Simulation summary

formula  symmetry  system  method  average Cd–As nearest-neighbor distance [angstrom]  average Zn–As nearest-neighbor distance [angstrom]
Cd<sub>0.5</sub>Zn<sub>0.5</sub>GeAs<sub>2</sub>  I-42d  random substitutional alloy  r2SCAN+rVV10  2.61  2.46